Computed values

formula & symmetry & theory & density [g/cm³] & energy above competing phases [meV/atom] & cohesive energy [eV/atom] \\
\hline
MgSc2S4 & Cm, no. 8 & r2SCAN meta-GGA & 3.01 & 67 & 5.08 \\